1. X1-lutetium orthosilicate: DFT (r2SCAN) (remark: without LO-TO splitting) highest zone-center phonon 1012 cm⁻¹
2. F₆NbSn [No. 12]: DFT (r2SCAN) magnetisation 0.078 T
3. ZrRh5P [P4/mmm]: DFT (r2SCAN) interband ε2 (0.5 eV) 68, interband ε2 (0.75 eV) 54, interband ε2 (1 eV) 33, interband ε2 (1.25 eV) 26, interband ε2 (1.5 eV) 23, interband ε2 (2 eV) 21
4. BiInMg₃ [No. 2]: r²SCAN+rVV10 field gradient Vzz (In) -5.04 ×10²¹ V/m², field gradient's asymmetry (In) 0.93, quadrupole coupling size (In) 94.1 MHz, highest NQR line (In) 14.5 MHz, field gradient Vzz (Bi) -20.1 ×10²¹ V/m², field gradient's asymmetry (Bi) 0.35
5. MgRhSb [F-43m]: DFT (r2SCAN) interband ε2 (3 eV) 2.6, interband ε2 (5 eV) 4.4
6. Y5AgTe4 [I4/m]: r²SCAN+rVV10 colour CIELAB (L*) 64, colour CIELAB (a*) 8, colour CIELAB (b*) 11, colour CIELAB (C*) 14
7. FrAgHfTe3 [P21/m]: r²SCAN+rVV10 nearest neighbours (Ag–Te) 2.79 Å, nearest neighbours (Hf–Te) 2.81 Å, nearest neighbours (Fr–Te) 3.81 Å
8. C12H14N4O6 [P-1]: r²SCAN+rVV10 nearest neighbours (H–O) 1.01 Å, nearest neighbours (C–H) 1.08 Å, nearest neighbours (C–O) 1.22 Å, nearest neighbours (C–N) 1.34 Å
9. AlLa₃MgS₇ [No. 173], Mg-site Li, in the growth that favours it most: r²SCAN with HSE06 band edges (remark: further charges may be stable) formation energy with Fermi level in mid gap -0.43 eV
10. (010) zinc orthosilicate phase IV surface, top layer O, then Zn, from the bulk band edges: hybrid DFT (HSE06) surface ionization energy 8.91 eV
11. C₄NbZr₃ [No. 65]: DFT (r2SCAN) phonon-limited resistivity at 300 K 20.0 μΩ cm
12. C₃₄H₃₂N₂O₄ [No. 2]: r²SCAN + SOC valence spin splitting 0.00 meV, valence spin splitting coefficient α 0.00 eV Å, conduction spin splitting 0.00 meV, conduction spin splitting coefficient α 0.00 eV Å
13. Ba₂Cu₃O₅ [No. 65]: DFT (r2SCAN) energy above hull 29 meV/atom, cohesive energy 4.61 eV/atom, density 6.06 g/cm³
14. orthorhombic holmium orthoaluminate, at 300 K: DFT (r2SCAN) lattice thermal conductivity 11 W/(m K), isotopically pure lattice thermal conductivity 11 W/(m K), lattice thermal conductivity in 100 nm grains 6.3 W/(m K), lattice thermal diffusivity 3.8 mm²/s, isochoric heat capacity 2.98 MJ/(m³ K), heat capacity weighted anharmonic linewidth percent of frequency 1.5
15. Pd3Cu5 [Cmmm]: DFT (r2SCAN) states at the Fermi level 0.35 per eV per atom
16. C₁₀H₆N₂O₂ [No. 2]: r²SCAN+rVV10 electrons per atom (filled shells, C 2p) 2.5, band centre from the valence band top (filled shells, C 2p) -4.94 eV, electrons per atom (filled shells, H 1s) 0.6, band centre from the valence band top (filled shells, H 1s) -5.51 eV, electrons per atom (filled shells, O 2p) 4.4, band centre from the valence band top (filled shells, O 2p) -4.39 eV